DFT results

- MoCo2NiAl2 (space group I4mm): optPBE-vdW unit cell volume 294.2 Å³, number of formula units Z 4, volume per atom 12.26 Å³
- LiTlO$_{2}$ (space group Pmc2$_{1}$): r2SCAN meta-GGA unit cell volume (Z = 2) 108.1 Å³